Compound  Symmetry  Functional  ω_p,a [eV]  Unscreened plasma frequency along b [eV]  c-axis plasma energy ħω_p [eV]
Ba2NbS4  I4/mmm  r2SCAN  2.99  2.99  0.14